{"formula": "monoclinic AgAlP2S6", "sg": "C2", "xc": "r²SCAN+rVV10", "cell volume V (20 atoms) [Å³]": 406.2, "volume per atom [Å³]": 20.31}
{"formula": "rhombohedral NiPt", "sg": "R-3m", "xc": "PET-OMat-S (machine-learned potential)", "cell volume V (hexagonal axes) [Å³]": 80.77, "number of formula units Z": 3}
{"formula": "monoclinic Rb3YNp2Te6", "sg": "C2/m", "xc": "r²SCAN+rVV10", "cell volume V (Z = 2) [Å³]": 915.8, "volume per atom [Å³]": 38.16}
{"formula": "AuAg", "sg": "I41/amd", "xc": "LDA", "cell volume V (8 atoms) [Å³]": 131.8, "volume per atom [Å³]": 16.48}
{"formula": "tetragonal ordered LaOI0.25Cl0.75", "sg": "P4mm", "xc": "r²SCAN+rVV10", "cell volume V [Å³]": 251.8, "number of atoms in the cell": 12}
{"formula": "tetragonal YTaO4", "sg": "I-4m2", "xc": "MACE-MPA-0 (machine-learned potential)", "cell volume V (Z = 2) [Å³]": 182.0, "volume per atom [Å³]": 15.17}
{"formula": "tetragonal CsGaOBr2", "sg": "P-4", "xc": "r²SCAN", "cell volume V (Z = 4) [Å³]": 659.2}
{"formula": "C15 TaCr2", "xc": "r²SCAN", "cell volume V (24 atoms) [Å³]": 327.6, "volume per atom [Å³]": 13.65}
{"formula": "trigonal FrLi3S2", "sg": "P-3m1", "xc": "SCAN+rVV10", "cell volume V (6 atoms) [Å³]": 190.9, "volume per atom [Å³]": 31.81}
{"formula": "K2CuTaSe4", "sg": "Fddd", "xc": "r²SCAN+rVV10", "cell volume V [Å³]": 1822, "number of formula units Z": 8}
{"formula": "UAsSe", "sg": "P4/nmm", "xc": "PET-OMat-S (machine-learned potential)", "cell volume V [Å³]": 132.3, "number of formula units Z": 2, "volume per atom [Å³]": 22.04}
{"formula": "chalcopyrite AgAlS2", "xc": "MACE-MPA-0 (machine-learned potential)", "cell volume V [Å³]": 348.3, "number of formula units Z": 4}